Computed values

We ran r2SCAN+rVV10 on the (213) surface of PbS2 (I4/mcm) and found that its specific surface energy is 0.50 J/m^2.